First-principles data

r²SCAN predicts that Li6AsP (P-6m2) has a volume of the conventional unit cell (8 atoms) of 123.8 Å³.
r²SCAN gives Sn3Ge2 (I4_1/amd) a unit cell volume of 601.4 Å³ and a number of formula units Z of 4.
GGA-PBEsol predicts that MgLaAu2Zn2 (P-3m1) has a unit cell volume of 119.4 Å³ and a number of atoms in the cell of 6.
GGA-PBEsol predicts that YPd5Se (P4/mmm) has a unit cell volume of 117.6 Å³ and a number of formula units Z of 1.
r²SCAN predicts that LaFe2Ge2 (I4/mmm) has a unit-cell volume of 183.1 Å³ and a number of formula units Z of 2.
MACE-MPA-0 (machine-learned potential) predicts that Hf2ZrO6 (Immm) has a cell volume of 199.2 Å³, a number of formula units Z of 2 and a volume per atom of 11.07 Å³.
r²SCAN+rVV10 predicts that CdIn4Al2As4Se4 (I-4m2) has a cell volume V of 821.7 Å³ and a number of formula units Z of 2.
GGA-PBE predicts that SnHfSiO6 (P2) has a cell volume V of 183.6 Å³ and a number of formula units Z of 1.
SevenNet-l3i5 (machine-learned potential) predicts that Li2SnGeSe4 (Cm) has a conventional cell volume (16 atoms) of 416.5 Å³.
SevenNet-l3i5 (machine-learned potential) gives LaNiSiN (P4/nmm) a unit cell volume (Z = 2) of 124.3 Å³.
r²SCAN+rVV10 gives Fe2NBr (Pna2_1) a volume of the unit cell (16 atoms) of 264.5 Å³.
r²SCAN+U gives NiB4O7 (Ama2) a volume of the unit cell of 365.3 Å³ and a number of atoms in the cell of 48.
rVV10 predicts that LiSe5S3 (P1) has a volume of the unit cell (9 atoms) of 219.2 Å³.
r²SCAN gives Ca3Mn2O7 (Cmc21) a unit cell volume of 534.2 Å³, a number of formula units Z of 4 and a volume per atom of 11.13 Å³.
rigid-ion Morse (force field) predicts that lime (calcia) has a conventional cell volume (Z = 4) of 108.9 Å³.
AM05 predicts that Mg2LaSi2 (P4/mmm) has a unit cell volume (5 atoms) of 105.5 Å³.